Computed values

When C8H8Cl4N4Pt (space group Cmce) is calculated with r2SCAN+rVV10, the calculated least direct gap is 2.38 eV and the calculated band gap with spin-orbit coupling is 2.34 eV.

We ran r2SCAN meta-GGA on Cd/AlSb(110) and found that its interface energy is 0.51 J/m².